Simulation summary

* PdGeRuO$_{6}$ (P4$_{2}$nm, tetragonal): r²SCAN in-plane (ab) electron effective mass 2.5 m_e, m$_{e}$* along c 5.0 m_e
* Cs$_{4}$AuBr$_{2}$Cl (P2/m, monoclinic): r2SCAN+rVV10 conduction-band effective mass along the [101] axis 0.48 m_e, electron effective mass m$_{e}$* along the b direction 0.55 m_e, conduction-band effective mass along the [10$\bar{1}$] axis 3.1 m_e
* C$_{8}$H$_{6}$Cl$_{2}$Cu$_{2}$N$_{4}$ (P2$_{1}$/c, monoclinic): r2SCAN+rVV10 effective mass m$_{n}$* for electrons 18° away from the c axis 1.9 m_e, electron effective mass at 18° from the normal to the bc plane 4.4 m_e, electron effective mass m$_{e}$* along the b direction 12 m_e
* La3MgAlSe7 (P63): r2SCAN+rVV10 in-plane (ab) electron effective mass 0.95 m_e, m$_{e}$* along c 1.4 m_e